DFT results

1. NbWS2Se2 (P3m1, no. 156): PBE+D3(BJ) cell volume V 114.8 Å³, number of atoms in the cell 6
2. zinc-blende SnGe: DFT (PBEsol) volume of the conventional unit cell 230.5 Å³, number of formula units Z 4
3. EuZnAlP2 (Cm, no. 8): SevenNet-l3i5 (machine-learned potential) (remark: doubtful: it relaxed to a cell whose proportions differ from the given one's by over 8%) unit cell volume (Z = 2) 203.5 Å³, volume per atom 20.35 Å³
4. tetragonal RbH2PO4: MS2 cell volume 417.6 Å³, number of atoms in the cell 32
5. Ti4IrAu3 (P4/mmm, no. 123): MACE-MPA-0 (machine-learned potential) unit-cell volume 133.6 Å³, number of formula units Z 1, volume per atom 16.70 Å³
6. Heusler HfPd2Sn: hybrid DFT (HSE06) unit-cell volume (Z = 4) 282.2 Å³
7. RbNa2Ag3P2 (R-3m): DFT (r2SCAN) unit cell volume (hexagonal axes, Z = 3) 571.5 Å³
8. RbHS (P21/m, no. 11): vdW-DF3-opt1 conventional cell volume 148.4 Å³, number of atoms in the cell 6